First-principles data

- glassy AlN, H_i defect, ⟨…⟩ over sites: hybrid DFT (HSE06) (remark: this method failed its lab check in oxides; a learned potential made the glass) (+/−) charge transition level above the VBM 2.66 eV, (+/−) charge transition level below the CBM 0.86 eV
- monoclinic Cs3Al2Sb3 [P2_1/m], Al_i defect: hybrid DFT (HSE06) (2+/+) charge transition level above the VBM 0.12 eV, (2+/+) charge transition level below the CBM 1.14 eV, (+/0) charge transition level above the VBM 1.04 eV, (+/0) charge transition level below the CBM 0.22 eV
- triclinic Ag6Mo10O33 [P-1], S_O defect, 2i position, fractional coordinates 0.04, 0.62, 0.63: r2SCAN with HSE06 band edges (remark: further charges may be stable) (2+/+) charge transition level above the VBM 0.32 eV, (2+/+) charge transition level below the CBM 2.80 eV, (+/0) charge transition level above the VBM 0.80 eV, (+/0) charge transition level below the CBM 2.31 eV
- α-quartz silica [P3_221], H_i-N_O complex: PBE0 (+/0) charge transition level above the VBM 1.59 eV
- rutile tin dioxide, Mg_Sn defect: hybrid DFT (HSE06) (remark: the host may rearrange around Mg_Sn(+1)) (+/0) charge transition level above the VBM 0.41 eV, (+/0) charge transition level below the CBM 2.43 eV
- cubic Cu6TaNbSe8 [F-43m], v_Ta defect: r2SCAN with HSE06 band edges (−/2−) charge transition level above the VBM 1.84 eV, (−/2−) charge transition level below the CBM 0.46 eV
- monoclinic AuAsOS [P2_1], H_i defect: hybrid DFT (HSE06) (remark: further charges may be stable) (+/−) charge transition level above the VBM 1.68 eV, (+/−) charge transition level below the CBM 1.19 eV
- zinc-blende SiGe [F-43m], vacancy of Ge next to interstitial H, an ordered alloy: hybrid DFT (HSE06) (remark: v_Ge–H_i(-2) can rearrange into a lower defect; v_Ge–H_i(-3) can rearrange into a lower defect; at or just beyond a band edge in HSE06) (2−/3−) charge transition level above the VBM 1.18 eV, (2−/3−) charge transition level below the CBM -0.08 eV
- monoclinic BiCuO2 [P2_1/m], H_i defect: hybrid DFT (HSE06) (remark: further charges may be stable) (+/−) charge transition level above the VBM 1.72 eV, (+/−) charge transition level below the CBM 0.11 eV
- chalcopyrite BeSiAs2, Si_i defect: r2SCAN with HSE06 band edges (2+/0) charge transition level above the VBM 0.84 eV, (2+/0) charge transition level below the CBM 0.82 eV, (0/−) charge transition level above the VBM 1.52 eV, (0/−) charge transition level below the CBM 0.13 eV
- triclinic C12H12Br2CdN2O2 [P-1], F_O defect: hybrid DFT (HSE06) (+/0) charge transition level above the VBM 2.06 eV, (+/0) charge transition level below the CBM 1.42 eV, (0/−) charge transition level above the VBM 2.10 eV, (0/−) charge transition level below the CBM 1.37 eV
- diamond cubic silicon [Fd-3m], Te_Si-Pt_Si complex: DFT (r2SCAN) (2+/+) charge transition level above the VBM 0.09 eV, (+/0) charge transition level above the VBM 0.45 eV
- fluoroperovskite cesium calcium fluoride, Er_Ca defect: DD-RSH-CAM (remark: further charges may be stable; 4f levels left out) (+/0) charge transition level above the VBM 11.51 eV, (+/0) charge transition level below the CBM 1.39 eV, (0/−) charge transition level above the VBM 11.99 eV, (0/−) charge transition level below the CBM 0.91 eV
- monoclinic K2ZrGe2O7 [C2/c], F_O defect, on the 8f position with (x, y, z) = (0.13, 0.06, 0.46): r2SCAN with HSE06 band edges (+/−) charge transition level above the VBM 4.17 eV, (+/−) charge transition level below the CBM 1.77 eV
- HgCd2S3 [Cc], S on Hg's site: r2SCAN+rVV10 with HSE06 band edges (remark: further charges may be stable) (2+/+) charge transition level above the VBM 0.17 eV, (2+/+) charge transition level below the CBM 1.35 eV, (+/0) charge transition level above the VBM 0.77 eV, (+/0) charge transition level below the CBM 0.75 eV
- Al2(CN2)3 [R-3c], interstitial Al: r2SCAN with HSE06 band edges (+/−) charge transition level above the VBM 3.03 eV, (+/−) charge transition level below the CBM 1.15 eV
- Y3AlO6 [Cmc21], O vacancy, site 8b at 0.16 0.02 0.27: hybrid DFT (HSE06) (2+/+) charge transition level above the VBM 3.43 eV, (2+/+) charge transition level below the CBM 2.65 eV, (+/0) charge transition level above the VBM 4.34 eV, (+/0) charge transition level below the CBM 1.73 eV, (0/−) charge transition level above the VBM 5.62 eV, (0/−) charge transition level below the CBM 0.46 eV
- monoclinic gallium oxide, Zn_Ga-F_O complex: hybrid DFT (HSE06) (+/0) charge transition level above the VBM 0.54 eV, (+/0) charge transition level below the CBM 3.64 eV
- rhombohedral LiTaF6 (lithium hexafluorotantalate) [R-3], Ta_Li defect: r2SCAN with HSE06 band edges (+/0) charge transition level above the VBM 7.04 eV, (+/0) charge transition level below the CBM 1.57 eV, (0/−) charge transition level above the VBM 7.98 eV
- 4H-silicon carbide, manganese incorporated on the carbon sublattice, site at 0 0 0.19, multiplicity 2, Wyckoff letter a: DD-RSH-CAM (remark: further charges may be stable) (3+/2+) charge transition level above the VBM 0.64 eV, (3+/2+) charge transition level below the CBM 2.72 eV, (2+/+) charge transition level below the CBM 1.44 eV, (+/0) charge transition level above the VBM 2.81 eV, (+/0) charge transition level below the CBM 0.55 eV
- W2MoSe6 [P-6m2], F on Se's site, site 2g at 0 0 0.08: r2SCAN+rVV10 with HSE06 band edges (remark: further charges may be stable) (0/−) charge transition level above the VBM 1.39 eV, (0/−) charge transition level below the CBM 0.14 eV
- cubic ZnTe (zinc telluride) [F-43m], Cr_i defect: DD-RSH-CAM (2+/+) charge transition level above the VBM 0.47 eV, (2+/+) charge transition level below the CBM 2.34 eV
- β-copper(I) thiocyanate [P6_3mc], Cl_S defect: r2SCAN with HSE06 band edges (0/−) charge transition level above the VBM 1.05 eV, (0/−) charge transition level below the CBM 2.15 eV
- rhombohedral ScSiSe3 [R-3], Cl_Se defect: r2SCAN+rVV10 with HSE06 band edges (+/−) charge transition level above the VBM 1.76 eV, (+/−) charge transition level below the CBM 0.27 eV